1. orthorhombic CdHg2S3 (space group Cmc21, #36): r2SCAN+rVV10 bulk/shear modulus ratio 4.40, longitudinal elastic wave velocity (vl) 3.49 km s⁻¹, speed of sound (transverse waves) 1.46 km s⁻¹, Debye-averaged speed of sound 1.65 km s⁻¹, Debye temperature (ΘD) 167 K, minimal lattice thermal conductivity (k_min) 0.41 W/mK
2. Ti3Ni (space group Pm-3n): r2SCAN (remark: metallic, and in good metals electrons carry most of the heat) bulk/shear modulus ratio 3.53, longitudinal elastic wave velocity (vl) 5.84 km s⁻¹, speed of sound (transverse waves) 2.65 km s⁻¹, Debye-averaged speed of sound 2.99 km s⁻¹, Debye temperature (ΘD) 361 K, minimal lattice thermal conductivity (k_min) 1.0 W/mK